Calculated properties

- Fe1 Ni4 Pt1 in P2/m, no. 10: r2SCAN+rVV10 (remark: another spin order may be lower) magnetic moment 6.59 μB/formula unit
- Al1 Fe1 in Pm-3m, no. 221: AM05 (remark: other calculations of this phase find no net moment) magnetic moment 0.69 μB/formula unit
- Fe4Co in R-3m: r2SCAN total magnetic moment 12.38 μB per formula unit
- Au1 Cr1 Fe2 N1 in P4/mmm, no. 123: mBEEF (remark: another spin order may be lower) total magnetic moment 8.83 μB per formula unit
- O1 Sc1 Ti3 in Pm-3m, no. 221: r2SCAN net moment 0.00 μB/formula unit
- Cs1 F6 Fe1 in R-3m, no. 166: PBEsol (remark: another spin order may be lower) magnetic moment 3.00 μB/formula unit
- F8 Sb2 Zn1 in C2/m, no. 12: r2SCAN+rVV10 net moment per formula unit 0.00 μB
- Cr1 Ni1 Si1 in Cmcm, no. 63: r2SCAN total magnetization per formula unit 0.00 μB
- In2 Li2 S6 Si1 in Cc, no. 9: r2SCAN total magnetization per formula unit 0.00 μB
- Ba1 Gd1 O1 in P4/nmm, no. 129: r2SCAN total moment μ_tot 0.00 μB per formula unit
- Al1 K1 La2 Se5 in I4/mcm, no. 140: r2SCAN net moment per formula unit 0.00 μB
- Ba1 O3 V1 in Pm-3m, no. 221: r2SCAN net moment per formula unit 1.0 μB